crystal & space group & functional & result \\
\hline
cubic TaRe2Mn & Fm-3m & r2SCAN & conventional cell volume (16 atoms) 241.4 Å³; volume per atom 15.09 Å³ \\
orthorhombic Zn6SSe2Te3 & Pmm2 & HSE06 & conventional cell volume (12 atoms) 305.0 Å³; volume per atom 25.42 Å³ \\
trigonal ordered Sc0.5In0.5N & P3m1 & PET-MAD-S 1.6 (machine-learned potential) & conventional cell volume (12 atoms) 142.8 Å³; volume per atom 11.90 Å³ \\
Hf4S7Te & R3m & PBEsol & conventional cell volume (hexagonal axes) 827.3 Å³; number of formula units Z 3 \\
CsScTe2 & R-3m & r2SCAN+rVV10 & conventional cell volume (hexagonal axes, Z = 3) 425.3 Å³ \\
hexagonal RbHgCl3 & P6_3/mmc & r2SCAN+rVV10 & conventional cell volume (10 atoms) 287.3 Å³; volume per atom 28.73 Å³ \\
triclinic C18H24K2O8S2 & P-1 & r2SCAN+rVV10 & conventional cell volume (Z = 1) 520.6 Å³ \\
tetragonal strontium magnesium tungstate & I4/m & HSE06 & conventional cell volume (20 atoms) 247.0 Å³; volume per atom 12.35 Å³ \\
cubic CaCu4In & F-43m & mBEEF & conventional cell volume 375.8 Å³; number of formula units Z 4; volume per atom 15.66 Å³ \\
hexagonal LaNiSb & P6_3/mmc & BEEF-vdW & conventional cell volume (Z = 4) 290.5 Å³ \\
SnWO5 & Pmn21 & MACE-MPA-0 (machine-learned potential) & conventional cell volume (14 atoms) 203.2 Å³ \\
monoclinic LaYSb2Se6 & P2_1/c & r2SCAN & conventional cell volume 1118 Å³; number of atoms in the cell 40 \\
trigonal Hf2TiCN2 & P3m1 & SevenNet-l3i5 (machine-learned potential) & conventional cell volume (Z = 1) 68.18 Å³ \\
diamond-cubic germanium & Fd-3m & RPBE & conventional cell volume 196.8 Å³; number of atoms in the cell 8; volume per atom 24.60 Å³ \\
TaW2Re & F-43m & PBEsol & conventional cell volume (16 atoms) 252.8 Å³; volume per atom 15.80 Å³ \\
cubic LaBe12Si & Fm-3c & r2SCAN & conventional cell volume 1177 Å³; number of formula units Z 8 \\
triclinic LiHI3 & P-1 & r2SCAN+rVV10 & conventional cell volume (Z = 2) 306.8 Å³ \\
rhombohedral Ca2P & R-3m & r2SCAN & conventional cell volume (hexagonal axes) 316.0 Å³; number of atoms in the cell 9 \\
tetragonal Pb3Sn2S4Se & I4mm & r2SCAN+rVV10 & conventional cell volume (20 atoms) 521.9 Å³ \\
tetragonal Hf3Os2Sn2 & I4/mmm & r2SCAN & conventional cell volume (Z = 2) 284.9 Å³ \\
hexagonal tantalum phosphide & P6_3/mmc & r2SCAN+rVV10 & conventional cell volume 62.51 Å³; number of atoms in the cell 4 \\
tetragonal copper niobium sulfide & I-42m & r2SCAN & conventional cell volume 298.9 Å³; number of atoms in the cell 16 \\
rhombohedral MoRu4Co & R3 & r2SCAN & conventional cell volume (hexagonal axes, 18 atoms) 239.5 Å³ \\
Mg5Zn2Se7 & Immm & PBEsol & conventional cell volume (28 atoms) 551.7 Å³ \\